Formula & Symmetry & Functional & Magnitude of the exchange splitting of the valence band edge [eV] \\
\hline
Te$_3$Y$_2$ & Immm, No. 71 & a calculation of effective masses (r2SCAN on HSE06+D3's structure, without spin-orbit coupling) & 0.00 \\